Simulation summary

## wurtzite InP in P6$_3$mc, #186
r2SCAN results
unit cell volume (Z = 2): 103.1 Å³

## orthorhombic Mn$_2$IrCo$_2$PdAl$_2$ in Pmmm, #47
SevenNet-l3i5 (machine-learned potential) results
volume of the conventional unit cell (Z = 1): 105.6 Å³
volume per atom: 13.19 Å³